First-principles data

SrBi2Ta2O9 (space group I4/mmm) by G0W0 from r²SCAN -> complexity factor of the electrons by G0W0 1.2, electron mass by G0W0, in the lightest direction 0.76 mₑ, electron mass by G0W0, in the heaviest direction 4.00 mₑ, assured complexity factor of the electrons by G0W0 1.2, assured density-of-states mass of the electrons by G0W0 1.15 mₑ